r²SCAN run on SnHfCa2O6 (P2_1/c, no. 14), evaluated at temperature T = 600 K finished: 50% quantile of the κL-weighted phonon frequency distribution = 67 cm^-1, 90% quantile of the κL-weighted phonon frequency distribution = 258 cm^-1